DFT results

Crystal; Method; Remark; κ_total(600 K) [W/(m K)]
melt-quenched amorphous Cu43W57; r²SCAN; "a learned potential made the glass; the alloy has partly unmixed; some cells are partly ordered; this method failed its lab check"; 10.5
amorphous W76Zn24; r²SCAN; "a learned potential made the glass; some cells are partly ordered; this method failed its lab check"; 9.38
glassy B12Ni54Si34; r²SCAN; "a learned potential made the glass; this method failed its lab check"; 8.60
melt-quenched amorphous W0.8Si0.2; r²SCAN; "a learned potential made the glass; this method failed its lab check"; 9.68